Calculated properties

Formula; Space group; Case; Method; Remark; Result
rutile titanium dioxide; -; Siᵢ defect; r2SCAN, against HSE06's band edges; -; depth ΔE of the deepest defect level from the closer of Ec and Ev 0.13 eV
Sb4Se3S3; Pmc21; Sn on Sb's site; r2SCAN+rVV10, against HSE06's band edges; -; "depth ΔE of the deepest defect level from the closer of Ec and Ev 0.60 eV; donor ionisation energy (EC − ED) 0.89 eV; acceptor transition level relative to the valence band maximum 0.60 eV; defect capture barrier Eb (classical) 0.51 eV; acceptor-related emission peak energy 0.85 eV"
In₃Hg₂Ag₃Te₈; P4̄; Hᵢ defect; a hydrogen-like model (on r2SCAN+rVV10's band mass); a hydrogen-like estimate; "depth ΔE of the deepest defect level from the closer of Ec and Ev 0.01 eV; donor ionisation energy (EC − ED) 0.01 eV"